| compound | symmetry | theory | incompressibility [GPa] |
|---|---|---|---|
| Mn2FeV3P6O24 | P1 | r2SCAN+U | 145 |
| calcium magnesium silicide | Pnma | DFT-PBEsol | 53 |
| Pd4Ba3As4 | Pmmm | DFT (r2SCAN) | 74 |
| Al7Rh | P4/mmm | DFT (r2SCAN) | 117 |
| Mn6La4O19 | I23 | r2SCAN+U | 150 |
| Sn3Ba4O10 | Cmce | DFT (r2SCAN) | 90 |
| InGeSb | C2/m | r2SCAN+rVV10 | 37 |
| Al4BeNa8Si7O24Cl2 | P-4 | DFT (r2SCAN) | 61 |
| Ni8Co2V | C2/m | DFT (r2SCAN) | 220 |
| C4H6S4 | P2_1/c | rVV10 | 14 |
| CuFeO3 | R-3 | r2SCAN+U+rVV10 | 214 |
| Cu3NiSr2Ge4 | P-4m2 | DFT (r2SCAN) | 82 |